Tl5NbS4Cl2 (space group #38) by r2SCAN+rVV10 shifted to the HSE06 gap => computed absorption threshold measured from the band-gap energy 0.22 eV, absorption threshold for vertical transitions at α = 10 μm⁻¹ 3.03 eV, direct absorption coefficient at 589 nm 0.00 per μm, maximum theoretical PV efficiency for a 0.5-micrometer-thick absorber (direct absorption only) 8.9 %
InGaAlSb3 (space group #44) by r2SCAN+rVV10 shifted to the HSE06 gap => computed absorption threshold measured from the band-gap energy 0.12 eV, absorption threshold for vertical transitions at α = 10 μm⁻¹ 1.96 eV, direct absorption coefficient at 589 nm 20 per μm, maximum theoretical PV efficiency for a 0.5-micrometer-thick absorber (direct absorption only) 27.2 %
Sc2GeS4 (space group #62) by r2SCAN shifted to the HSE06 gap => computed absorption threshold measured from the band-gap energy 0.41 eV, absorption threshold for vertical transitions at α = 10 μm⁻¹ 3.11 eV, direct absorption coefficient at 589 nm 0.079 per μm, maximum theoretical PV efficiency for a 0.5-micrometer-thick absorber (direct absorption only) 12.9 %
K2ZrRe2N6 (space group #12) by r2SCAN shifted to the HSE06 gap => computed absorption threshold measured from the band-gap energy 0.85 eV, absorption threshold for vertical transitions at α = 10 μm⁻¹ 2.68 eV, direct absorption coefficient at 589 nm 0.44 per μm, maximum theoretical PV efficiency for a 0.5-micrometer-thick absorber (direct absorption only) 10.7 %
RbBi3O4I2 (space group #38) by r2SCAN shifted to the HSE06 gap with spin–orbit coupling => computed absorption threshold measured from the band-gap energy 0.23 eV, absorption threshold for vertical transitions at α = 10 μm⁻¹ 2.81 eV, direct absorption coefficient at 589 nm 0.00 per μm, maximum theoretical PV efficiency for a 0.5-micrometer-thick absorber (direct absorption only) 15.1 %
La2YAgS5 (space group #36) by r2SCAN shifted to the HSE06 gap => computed absorption threshold measured from the band-gap energy 0.65 eV, absorption threshold for vertical transitions at α = 10 μm⁻¹ 3.02 eV, direct absorption coefficient at 589 nm 3.0 per μm, maximum theoretical PV efficiency for a 0.5-micrometer-thick absorber (direct absorption only) 19.3 %
PrSc3S6 (space group P21/m) by r2SCAN shifted to the HSE06 gap (remark: 4f levels left out) => computed absorption threshold measured from the band-gap energy 0.70 eV, absorption threshold for vertical transitions at α = 10 μm⁻¹ 3.09 eV, direct absorption coefficient at 589 nm 0.90 per μm, maximum theoretical PV efficiency for a 0.5-micrometer-thick absorber (direct absorption only) 14.6 %
Rb4LiPu3O12 (space group #42) by r2SCAN shifted to the HSE06 gap => computed absorption threshold measured from the band-gap energy 0.28 eV, absorption threshold for vertical transitions at α = 10 μm⁻¹ 2.64 eV, direct absorption coefficient at 589 nm 0.00 per μm, maximum theoretical PV efficiency for a 0.5-micrometer-thick absorber (direct absorption only) 10.5 %
Cs2RuCl2F4 (space group #69) by r2SCAN shifted to the HSE06 gap => computed absorption threshold measured from the band-gap energy 1.36 eV, absorption threshold for vertical transitions at α = 10 μm⁻¹ 4.44 eV, direct absorption coefficient at 589 nm 0.00 per μm, maximum theoretical PV efficiency for a 0.5-micrometer-thick absorber (direct absorption only) 0.6 %
Cs2Er2NpSe6 (space group #12) by r2SCAN+rVV10 shifted to the HSE06 gap (remark: 4f levels left out) => computed absorption threshold measured from the band-gap energy 0.31 eV, absorption threshold for vertical transitions at α = 10 μm⁻¹ 3.16 eV, direct absorption coefficient at 589 nm 0.00 per μm, maximum theoretical PV efficiency for a 0.5-micrometer-thick absorber (direct absorption only) 7.8 %
BiSF (space group #194) by r2SCAN shifted to the HSE06 gap => computed absorption threshold measured from the band-gap energy 0.95 eV, absorption threshold for vertical transitions at α = 10 μm⁻¹ 3.03 eV, direct absorption coefficient at 589 nm 0.00 per μm, maximum theoretical PV efficiency for a 0.5-micrometer-thick absorber (direct absorption only) 4.9 %
Li4MnNbW2O12 (space group P1) by r2SCAN+U shifted to the HSE06 gap => computed absorption threshold measured from the band-gap energy 0.69 eV, absorption threshold for vertical transitions at α = 10 μm⁻¹ 3.79 eV, direct absorption coefficient at 589 nm 0.00 per μm, maximum theoretical PV efficiency for a 0.5-micrometer-thick absorber (direct absorption only) 10.6 %